Simulation summary

According to r2SCAN, Mo3RuGe4 in R3 has a volume of the conventional unit cell (hexagonal axes) of 362.3 Å³ and a number of formula units Z of 3.

According to SCAN+rVV10, Bi2Sb2SeSTe4 in P2/m has a unit cell volume of 313.0 Å³ and a number of atoms in the cell of 10.

At the r2SCAN level, FeIrO4 in I41md shows a cell volume of 247.4 Å³ and a number of atoms in the cell of 24.

At the r2SCAN+U+rVV10 level, Br4CrMn in Fdd2 shows a cell volume V (Z = 8) of 1272 Å³ and a volume per atom of 26.49 Å³.

At the PBE level, GePdW in P-62m shows a unit cell volume (9 atoms) of 138.8 Å³.

At the HSE06+D3 level, Br4GaH4N in I41/a shows a unit cell volume (Z = 4) of 809.6 Å³ and a volume per atom of 20.24 Å³.

At the PBE level, ErPdSn in P-62m shows a volume of the unit cell (Z = 3) of 194.8 Å³ and a volume per atom of 21.64 Å³.

At the PBEsol level, AsNb4P2Sb in Pc shows a volume of the conventional unit cell (16 atoms) of 275.7 Å³.

At the SevenNet-l3i5 (machine-learned potential) level, double perovskite Ba2ScNbO6 in Fm-3m shows a unit cell volume of 579.2 Å³ and a number of formula units Z of 4.

At the r2SCAN level, CdAg4As2 in R-3m shows a volume of the conventional unit cell (hexagonal axes, 21 atoms) of 396.1 Å³.

According to r2SCAN+U, CuF6K2Mn in Fmmm has a cell volume V (Z = 8) of 1110 Å³ and a volume per atom of 13.87 Å³.

According to PBEsol, H4I2Rb2SSe in Pmm2 has a cell volume V of 313.5 Å³ and a number of atoms in the cell of 10.

According to r2SCANh, TcB3O8 in P212121 has a cell volume V (Z = 4) of 647.5 Å³ and a volume per atom of 13.49 Å³.

According to LDA, Cu2S2SeSn in Cc has a unit cell volume of 489.9 Å³, a number of formula units Z of 4 and a volume per atom of 20.41 Å³.

According to r2SCAN, Hf2O9ScSr3 in P-3m1 has a unit cell volume (15 atoms) of 209.2 Å³.

According to PBEsol, TeMoO6 in P6/mmm has a unit cell volume (Z = 3) of 352.1 Å³ and a volume per atom of 14.67 Å³.

According to r2SCAN, Mn7O8(AsO4) in F-43m has a unit cell volume of 870.4 Å³ and a number of atoms in the cell of 80.

According to rev-vdW-DF2, C2GeSi in P-6m2 has a unit cell volume (4 atoms) of 60.25 Å³.

According to r2SCAN, CdPb4S4Se in R3m has a cell volume V (hexagonal axes, Z = 3) of 775.5 Å³.

At the PET-OMat-S (machine-learned potential) level, Ge5STe4 in Cm shows a volume of the unit cell of 541.3 Å³ and a number of formula units Z of 2.

According to LDA, HfO4Zr in Cmmm has a unit-cell volume of 147.4 Å³, a number of atoms in the cell of 12 and a volume per atom of 12.28 Å³.

According to r2SCAN, GeSe2 in Pa-3 has a unit cell volume of 303.2 Å³ and a number of atoms in the cell of 12.

At the HSE06 level, SrAuSn in P-6m2 shows a cell volume V (Z = 1) of 81.33 Å³.

At the rev-vdW-DF2 level, CdCl2-type I2Ni (remark: not the ground state) shows a cell volume V (hexagonal axes, 9 atoms) of 259.9 Å³.